First-principles data

According to hybrid DFT (HSE06), Yb(OH)Cl (P63mc) has a calculated band gap of 2.37 eV.
At the r2SCAN+rVV10 shifted to the HSE06 gap level, C12H16K2N12O16Zn (C2/m) shows a refractive index at 589 nm (perpendicular to the ab plane) of 1.48, a refractive index at 589 nm (along b) of 1.79 and a refractive index at 589 nm (along a) of 1.81.
At the DFT (r2SCAN) level, CeEuCo4Si4 (P4/mmm) shows an interband ε2 (0.5 eV) of 74, an interband ε2 (0.75 eV) of 44, an interband ε2 (1 eV) of 32, an interband ε2 (1.25 eV) of 18, an interband ε2 (1.5 eV) of 16 and an interband ε2 (2 eV) of 14.
According to DFT (r2SCAN), Li4AmAs2 (R-3m) has a field gradient Vzz (As) of 2.83 ×10²¹ V/m², a field gradient's asymmetry (As) of 0.00, a quadrupole coupling size (As) of 21.3 MHz and a highest NQR line (As) of 10.6 MHz.